Within DFT-r2SCAN, B4Mn2V (space group #71) is found to have a net moment per formula unit of 4.5 μB.
F7RbV2 (space group #65) was studied in DFT-r2SCAN, where its magnetic moment equals 0.00 μB per formula unit.